1. FMn2O3 (C2): r2SCAN+U unit cell volume 482.9 Å³, number of formula units Z 8, volume per atom 10.06 Å³
2. BiSbS3 (R3m): rev-vdW-DF2 unit cell volume (hexagonal axes) 377.6 Å³, number of formula units Z 3
3. Ba3Pb5 (Cmcm): PBEsol unit cell volume 1134 Å³, number of formula units Z 4
4. Ba2O4Si (P2_1/m): MACE-MPA-0 (machine-learned potential) unit cell volume (14 atoms) 261.7 Å³
5. Pd4Tl3 (R-3): PBEsol unit cell volume (hexagonal axes, Z = 6) 763.8 Å³, volume per atom 18.19 Å³
6. GaRhSn3 (C2/m): r2SCAN unit cell volume 444.0 Å³, number of formula units Z 4
7. PbSeSnTe (R3m): LDA unit cell volume (hexagonal axes, Z = 3) 344.9 Å³, volume per atom 28.74 Å³
8. Ni3Co4Ge2 (P-3m1): PET-OMat-S (machine-learned potential) unit cell volume (9 atoms) 102.4 Å³